First-principles data

According to r²SCAN+rVV10, the (100) surface of IrAsS4 (space group C2/m) (ending in S over S and IrAs, from the bulk band edges) has a CBM depth below vacuum of 5.7 eV.
At the r2SCAN level, Ga2Fe3Si4 (space group Cmcm) shows an electronic density of states near the Fermi level (within about 0.4 eV) of 0.312 states/eV per atom.
At the r2SCAN level, ZrSc2YO (space group P4/mmm) shows a shear modulus of 44.7 GPa, an E-modulus of 113 GPa, a Poisson's ratio of 0.26, a mass per unit volume of 4.74 g/cc, a bulk modulus under hydrostatic loading of 77.7 GPa and a universal elastic anisotropy index of 1.2.
According to r²SCAN+rVV10, the Lu2Ti2O7(110) (Fd-3m)/CdS(110) (F-43m) interface has a separation work of 0.55 J/m², a minimum atom–atom distance between film and substrate of 2.17 Å and an interface dipole Δ of -0.64 eV.
According to r2SCAN, Ge-III (at T = 300 K) has an a-axis lattice thermal conductivity of a single 100 nm grain of 6.1 W/m·K, a b-axis lattice thermal conductivity of a single 100 nm grain of 6.1 W/m·K and a lattice thermal conductivity κ_L of an individual 100 nm crystallite along the c axis of 3.9 W/m·K.
According to r2SCAN, ZnCu2La (space group R-3m) has a magnitude of the Cu quadrupole coupling constant of 42.5 MHz, a position of the highest-frequency peak in the copper NQR spectrum of 21.2 MHz, a zinc electric field gradient (V_zz) of 8.29 ×10²¹ V/m², an asymmetry parameter of the electric field gradient at Zn of 0.00, a magnitude of the Zn quadrupole coupling constant of 24.5 MHz and a position of the highest-frequency peak in the zinc NQR spectrum of 7.34 MHz.
According to r2SCAN, ordered W0.5Mo0.5Ni (space group Pm) has an average Bader volume of W of 14.8 Å³, an average Bader volume of Mo of 13.8 Å³ and an average Bader volume of Ni of 11.6 Å³.
At the r²SCAN+rVV10 level, YbEuI4 (space group P2/m) shows a saturation magnetization of 0.33 T.
According to r2SCAN, Pb2Pt (space group I4/mcm) (remark: metallic, and in good metals electrons carry most of the heat) has a Pugh ratio (K/G) of 5.24, a longitudinal elastic wave velocity (v_l) of 2.71 km/s, a v_t of 1.06 km/s, a mean acoustic wave velocity of 1.20 km/s, a Debye temperature (Θ_D) of 124 K and a minimum lattice contribution to the thermal conductivity of 0.32 W/m·K.
According to r2SCAN, rhombohedral V2O3 ((10-10)-plane biaxial strain: -2.4%) has a min. optical phonon freq. at Γ (imag. as negative) of 226.9 cm^-1.
According to r²SCAN with spin–orbit coupling, Co2Ge (space group P4/nmm) has a μ₀M_spin of 0.77 T.
At the r2SCAN level, beryl (Al2Be3Si6O18) shows a magnetic moment of 0.0 Bohr magnetons per atom.